According to r²SCAN, tetragonal Y<sub>5</sub>RhSe<sub>4</sub> in I4/mmm, tetragonal has an E<sub>hull</sub> of 49 meV/atom, an atomisation energy per atom of 5.38 eV atom⁻¹, a total DOS at the Fermi energy of 0.45 per eV per atom, a bare electronic specific heat coefficient γ of 10.6 mJ/(mol K²) and a density of 5.98 g/cm3. According to r²SCAN, tetragonal NiMnN<sub>2</sub> in I-42d, tetragonal has an E<sub>hull</sub> of 139 meV/atom, an atomisation energy per atom of 4.53 eV atom⁻¹, a total DOS at the Fermi energy of 0.38 per eV per atom, a bare electronic specific heat coefficient γ of 3.56 mJ/(mol K²) and a density of 5.74 g/cm3.